Q: What does r²SCAN with HSE06 band edges give for an Al-on-Ge substitution in Ge(SeO3)2 (#205)?
A: The acceptor ionization energy (1−/0) is 1.30 eV and the (1−/0) level's depth below the conduction band minimum is 3.79 eV.

Q: What does DD-RSH-CAM give for a Cl-on-O substitution in C18H32CdN6O8 (#5) (4c lattice site at (0.07, 0.29, 0.31) in reduced coordinates)?
A: The (0/1+) level relative to the valence band maximum is 4.95 eV, the donor ionization energy (0/1+) is 4.14 eV, the acceptor ionization energy (1−/0) is 6.31 eV and the (1−/0) level's depth below the conduction band minimum is 2.78 eV.

Q: What does r²SCAN with HSE06 band edges give for a Li-on-Mg substitution in La2MgNiO6 (#148)?
A: The (0/1+) level relative to the valence band maximum is 0.34 eV, the donor ionization energy (0/1+) is 2.33 eV and the (1−/0) level's depth below the conduction band minimum is 2.31 eV.

Q: What does DD-RSH-CAM give for a missing O atom in bridgmanite (magnesium metasilicate) (on the 8d position, fractional coordinates 0.2, 0.55, 0.7)?
A: The (2−/1−) level relative to the valence band maximum is 8.21 eV and the (2−/1−) level's depth below the conduction band minimum is 1.67 eV.

Q: What does HSE give for a native S interstitial in AcSF (#129)?
A: The (0/2+) level relative to the valence band maximum is 0.87 eV and the (0/2+) level's depth below the conduction band minimum is 2.05 eV.

Task: estimate the r²SCAN with HSE06 band edges result for a missing Sr atom in SrZn2As2 (#164).
Answer: acceptor ionization energy (1−/0) 0.01 eV, (1−/0) level's depth below the conduction band minimum 1.13 eV, (2−/1−) level relative to the valence band maximum 0.06 eV and (2−/1−) level's depth below the conduction band minimum 1.08 eV

Q: What does r²SCAN with HSE06 band edges give for Ta on Na's site in NaBa3TaO6 (R-3c) (remark: further charges may be stable)?
A: The (0/1+) level relative to the valence band maximum is 4.27 eV.

Q: What does HSE give for a missing Cl atom in C16H13ClO2S (#2)?
A: The acceptor ionization energy (1−/0) is 3.25 eV and the (1−/0) level's depth below the conduction band minimum is 0.23 eV.

Task: estimate the HSE result for a missing La atom in LaTmO3 (#62) (remark: 4f levels left out).
Answer: (1−/1+) level relative to the valence band maximum 1.33 eV, (1−/1+) level's depth below the conduction band minimum 5.12 eV, (3−/1−) level relative to the valence band maximum 1.53 eV and (3−/1−) level's depth below the conduction band minimum 4.92 eV

Q: What does HSE give for the Zr–Al complex (Zr(Si)–Al(Si)) in quartz (silicon(IV) oxide) (#154) (remark: the host may rearrange around Al_Si–Zr_Si(+1))?
A: The (0/1+) level relative to the valence band maximum is 0.17 eV and the donor ionization energy (0/1+) is 7.61 eV.

Task: estimate the HSE result for a Zr-on-Ho substitution in huntite-type holmium aluminium borate (remark: 4f levels left out).
Answer: (0/1+) level relative to the valence band maximum 4.59 eV, donor ionization energy (0/1+) 2.93 eV, acceptor ionization energy (1−/0) 6.28 eV, (1−/0) level's depth below the conduction band minimum 1.25 eV, (2−/1−) level relative to the valence band maximum 6.74 eV and (2−/1−) level's depth below the conduction band minimum 0.79 eV

Task: estimate the r²SCAN with HSE06 band edges result for the H interstitial in γ-trigermanium tetranitride (#227).
Answer: (1−/1+) level relative to the valence band maximum 2.71 eV and (1−/1+) level's depth below the conduction band minimum 0.73 eV

Q: What does HSE give for interstitial N in alpha-Si3N4 (P31c)?
A: The (1−/1+) level relative to the valence band maximum is 2.28 eV, the (1−/1+) level's depth below the conduction band minimum is 3.86 eV, the (3−/1−) level relative to the valence band maximum is 3.74 eV and the (3−/1−) level's depth below the conduction band minimum is 2.39 eV.

Task: estimate the HSE result for a Li-on-Zn substitution in HgZn3Se4 (#31) (site 4b, x/a = 0.25, y/b = 0.34, z/c = 0.49).
Answer: acceptor ionization energy (1−/0) 0.06 eV and (1−/0) level's depth below the conduction band minimum 1.63 eV

Task: estimate the PBE0 result for C on O's site next to Ge on In's site in bixbyite In2O3 (Ia-3) (remark: the host may rearrange around C_O–Ge_In(+5); C_O–Ge_In(+5) may not be converged).
Answer: (3+/5+) level relative to the valence band maximum 1.93 eV

Task: estimate the DD-RSH-CAM result for a missing O atom in Ga2GeO5 (#58) (Wyckoff site 4g, x = 0.07, y = 0.14, z = 0) (remark: further charges may be stable; The perfect crystal gains by a distortion that a defect or a carrier set off in another calculation, so it is probably unstable at 0 K, and these numbers are for the undistorted form).
Answer: (0/2+) level relative to the valence band maximum 4.90 eV and (0/2+) level's depth below the conduction band minimum 1.57 eV

Q: What does HSE give for a missing Ca atom in SrCa2Te3 (#71)?
A: The (2−/2+) level relative to the valence band maximum is 0.42 eV and the (2−/2+) level's depth below the conduction band minimum is 1.90 eV.

Task: estimate the HSE result for the H interstitial in Sr3O(CO4) (#140).
Answer: (1−/1+) level relative to the valence band maximum 3.90 eV and (1−/1+) level's depth below the conduction band minimum 2.69 eV

Task: estimate the HSE result for a missing In atom in Bi3In4S10 (#2) (2i site at (0.13, 0.88, 0.06)) (remark: further charges may be stable).
Answer: (1+/3+) level relative to the valence band maximum 0.44 eV, (1+/3+) level's depth below the conduction band minimum 1.13 eV, (1−/1+) level relative to the valence band maximum 0.55 eV and (1−/1+) level's depth below the conduction band minimum 1.03 eV

Task: estimate the HSE result for Sr on Ag's site in Ag2TeS3 (Cc) (site 4a at 0.0 0.28 0.46).
Answer: (1−/1+) level relative to the valence band maximum 1.56 eV and (1−/1+) level's depth below the conduction band minimum 0.71 eV

Task: estimate the r²SCAN with HSE06 band edges result for F on O's site in DyNbO4 (I41/a) (remark: 4f levels left out).
Answer: (0/1+) level relative to the valence band maximum 4.12 eV and donor ionization energy (0/1+) 1.34 eV

Task: estimate the HSE result for a native Sb interstitial in BaMg2Sb2 (#164) (remark: further charges may be stable).
Answer: (2+/3+) level relative to the valence band maximum 0.23 eV, (2+/3+) level's depth below the conduction band minimum 1.13 eV, (1+/2+) level relative to the valence band maximum 0.38 eV, (1+/2+) level's depth below the conduction band minimum 0.98 eV, (0/1+) level relative to the valence band maximum 0.96 eV and donor ionization energy (0/1+) 0.41 eV

Task: estimate the HSE result for a P-on-Si substitution in SrCaSi (#62) (remark: further charges may be stable).
Answer: (0/1+) level relative to the valence band maximum 0.86 eV and donor ionization energy (0/1+) 0.00 eV

Q: What does HSE give for a missing N atom in C9H10N4S2 (#2) (2i site at (0.39, 0.29, 0.87))?
A: The (0/1+) level relative to the valence band maximum is 0.94 eV, the donor ionization energy (0/1+) is 3.27 eV, the acceptor ionization energy (1−/0) is 1.51 eV and the (1−/0) level's depth below the conduction band minimum is 2.70 eV.

Task: estimate the r²SCAN with HSE06 band edges result for a Mg-on-Cu antisite defect in MgCuAs (#129) (remark: further charges may be stable).
Answer: (0/1+) level relative to the valence band maximum 0.22 eV and donor ionization energy (0/1+) 0.01 eV

Q: What does HSE give for a missing O atom in BaSr2GaO4F (#140) (remark: further charges may be stable)?
A: The (1+/2+) level relative to the valence band maximum is 2.43 eV, the (1+/2+) level's depth below the conduction band minimum is 3.30 eV, the (0/1+) level relative to the valence band maximum is 2.82 eV and the donor ionization energy (0/1+) is 2.91 eV.

Task: estimate the r²SCAN with HSE06 band edges result for a missing Zr atom in Pb3ZrTi2O9 (#8).
Answer: (4−/0) level relative to the valence band maximum 0.60 eV and (4−/0) level's depth below the conduction band minimum 2.78 eV

Task: estimate the HSE result for a Bi-on-Ca antisite defect in CaBi6V4O20 (#2) (remark: further charges may be stable).
Answer: (0/1+) level relative to the valence band maximum 2.78 eV and donor ionization energy (0/1+) 1.20 eV

Q: What does r²SCAN+rVV10 with HSE06 band edges give for the H interstitial in Bi4Se3S3 (#26)?
A: The (1−/1+) level relative to the valence band maximum is 1.47 eV and the (1−/1+) level's depth below the conduction band minimum is 0.21 eV.

Task: estimate the HSE result for a Sn-on-In substitution in In2AlAs3 (#119).
Answer: (0/1+) level relative to the valence band maximum 1.12 eV and donor ionization energy (0/1+) 0.00 eV

Task: estimate the HSE result for Y on Ba's site in Ba3W2O9 (R-3c).
Answer: (1−/1+) level relative to the valence band maximum 3.87 eV and (1−/1+) level's depth below the conduction band minimum 1.14 eV

Q: What does r²SCAN with HSE06 band edges give for a native Ge interstitial in orthorhombic zinc germanium dinitride (#33) (remark: further charges may be stable)?
A: The (1+/2+) level relative to the valence band maximum is 2.38 eV, the (1+/2+) level's depth below the conduction band minimum is 0.87 eV, the (0/1+) level relative to the valence band maximum is 2.43 eV and the donor ionization energy (0/1+) is 0.82 eV.